Computed values

With r2SCAN, we obtain for CrAgIn8 (space group Pm-3m) a formation energy of 0.09 eV/atom.